Simulation summary

## F-43m GaSb(111)B on R-3c Ga2O3(0001), fit 2
r2SCAN+rVV10 results
work of separation: 1.36 J/m²
shortest distance across: 1.89 Å
interface dipole: -0.159 eV

## thortveitite-type Mg2O7P2, C_O defect, 2c position, (x, y, z) = (0, 0, 0.5), growth chemical potentials minimizing the defect's E_form
r2SCAN with HSE06 band edges results
formation energy with Fermi level at valence band top (charge +1): 1.92 eV
formation energy with Fermi level at valence band top (charge 0): 4.47 eV
formation energy with Fermi level at valence band top (charge -1): 7.32 eV
formation energy with Fermi level at valence band top (charge -2): 11.79 eV